Simulation summary

When monteponite (CdO) is calculated with DFT (LDA), the volume of the conventional unit cell (8 atoms) is 100.5 Å³.
We ran DFT-PBEsol on CsRbLi2HfSe4 (P2, #3) and found that its unit cell volume is 269.0 Å³, its number of formula units Z is 1 and its volume per atom is 29.89 Å³.
We ran EAM (force field) on Co2NiAl3 (P3m1) and found that its volume of the unit cell is 74.09 Å³ and its number of formula units Z is 1.
We ran DFT-r2SCAN on hexagonal Laves phase Mn2Co3Ge (P6_3/mmc, #194) and found that its volume of the unit cell is 153.5 Å³ and its number of formula units Z is 2.
We ran DFT-PBE on Li3Bi (P63/mmc) and found that its volume of the unit cell is 170.1 Å³ and its number of atoms in the cell is 8.
We ran DFT-HSE06 on Sr2BeS3 (Pnma, #62) and found that its unit cell volume (24 atoms) is 531.6 Å³.
We ran AM05 on AgAuTlBiCl6 (R3, #146) and found that its volume of the conventional unit cell (hexagonal axes) is 880.7 Å³ and its number of atoms in the cell is 30.
When HfAlC2 (P4/mmm) is calculated with r²SCAN-L, the conventional cell volume (4 atoms) is 45.60 Å³.
When rock-salt SrSe (Fm-3m) is calculated with AM05, the unit cell volume (8 atoms) is 241.0 Å³.
We ran EAM (force field) on CoNi2Al3 (Cmmm, #65) and found that its conventional cell volume is 158.8 Å³ and its number of formula units Z is 2.
We ran mBEEF on MgCo2Sn (P4/mmm, #123) and found that its unit cell volume (Z = 1) is 54.66 Å³.
We ran DFT-PBEsol on YTiS (P4/nmm) and found that its unit cell volume (Z = 2) is 119.5 Å³.